First-principles data

r2SCAN shifted to the HSE06 gap gives NASICON-type Ti$_{4}$Sn(PO$_{4}$)$_{6}$ an onset of direct absorption at 1 per μm of 3.97 eV, a calculated onset above band gap of 0.02 eV, an onset of direct absorption at 10 per μm of 4.03 eV, a direct absorption at 589 nm of 0.00 per μm and an efficiency of an ideal solar cell 0.5 μm thick by direct absorption of 0.0 %. r2SCAN+U+rVV10 predicts that K3AgMn2Br8 (P-3m1) has a hole mass (in the ab plane) of 1.3 m_e and a hole mass (along c) of 22 m_e. r²SCAN predicts that Ni$_{7}$SbAs$_{2}$ (I4/mmm) has a calculated band gap with spin-orbit coupling of 0.00 eV. r²SCAN gives Ca$_{2}$In$_{6}$Sn (P$\bar{3}$m1) a field gradient Vzz (Ca) of 0.28 ×10²¹ V/m², a field gradient's asymmetry (Ca) of 0.00, a quadrupole coupling size (Ca) of 0.276 MHz, a highest NQR line (Ca) of 0.059 MHz, a field gradient Vzz (In) of 6.26 ×10²¹ V/m² and a field gradient's asymmetry (In) of 0.65.